Calculated properties

PET-MAD-S 1.6 (machine-learned potential) predicts that V5MoSi2 (No. 115) has a lowest optical phonon at the zone centre (negative if imaginary) of 186.1 cm⁻¹.
HSE06 + SOC predicts that electrons in the conduction band of Sr2MgSbAs (No. 36) has a highest power factor over relaxation time (300 K) of 5.1 ×10¹⁰ W/(m K² s), a highest power factor over relaxation time (600 K) of 14 ×10¹⁰ W/(m K² s) and a highest power factor over relaxation time (900 K) of 28 ×10¹⁰ W/(m K² s).
r2SCAN+rVV10 predicts that NbNi2Te3 (No. 11) (remark: metallic, and in good metals electrons carry most of the heat) has a bulk over shear modulus of 1.91, a longitudinal sound speed of 2.99 km/s, a transverse sound speed of 1.66 km/s, a mean sound speed of 1.85 km/s, a Debye temperature of 194 K and a minimum lattice thermal conductivity of 0.44 W/(m K).
r2SCAN+rVV10 predicts that the (110) surface of LaC2IO6 (C2/c) has a surface energy of 0.7 J/m2.
DFT-r2SCAN predicts that PrRhGe3 (No. 107) has a permittivity at 633 nm (ε1) of -2.1 and a permittivity at 633 nm (ε2) of 27.
DFT-r2SCAN predicts that Mg6Ir (No. 63) has a states at the Fermi level per eV per atom of its element (Ir 5d) of 0.47.
r2SCAN+U gives Rb3PuBr7 (Cm) a mean Bader basin volume (Rb) of 30.5 Å³, a mean Bader basin volume (Pu) of 19.2 Å³ and a mean Bader basin volume (Br) of 42.7 Å³.
HSE06+D3 gives Na5CuSb2 (No. 51) a volume of 22 Å³/atom.
HSE06 + SOC predicts that electrons in the conduction band of Ti3O3N2 (No. 8) has a Seebeck coefficient at 600 K (doping 1e+18 per cm³) of -650 μV/K, a Seebeck coefficient at 600 K (doping 1e+19 per cm³) of -452 μV/K, a Seebeck coefficient at 600 K (doping 1e+20 per cm³) of -258 μV/K and a Seebeck coefficient at 600 K (doping 1e+21 per cm³) of -82 μV/K.
r2SCAN + SOC gives CuMgO2 (No. 141) an orbital moments (spins along c, Cu) of 0.076 μB, an orbital moments (spins along c, O) of -0.003 μB, an orbital moments (spins along a, Cu) of 0.025 μB and an orbital moments (spins along a, O) of -0.001 μB.
r2SCAN+rVV10 gives an orthorhombic GaO2H(100)/tetragonal CdZnTe2(001) [zincblende (100)] stack a work of separation of 0.46 J/m², a shortest distance across of 2.13 Å and an interface dipole of -0.61 eV.
r2SCAN+rVV10 predicts that La2Ag3Al (No. 69) has a formation energy of -0.3 eV/atom.
DFT-r2SCAN predicts that CaPdSeO6 (No. 149) has a bulk modulus of 121 GPa.
DFT-r2SCAN gives LaFe6Si6 (No. 191) an interband ε2 (0.5 eV) of 56, an interband ε2 (0.75 eV) of 44, an interband ε2 (1 eV) of 35, an interband ε2 (1.25 eV) of 27, an interband ε2 (1.5 eV) of 24 and an interband ε2 (2 eV) of 20.
r2SCAN+rVV10 predicts that the (102) surface of AgCu2SbTe4 (I-42m) has a surface energy of 0.4 J/m2.
PET-OMat-S (machine-learned potential) predicts that Zn2STe (P3m1) has a lowest optical phonon at the zone centre (negative if imaginary) of 27.82 cm⁻¹.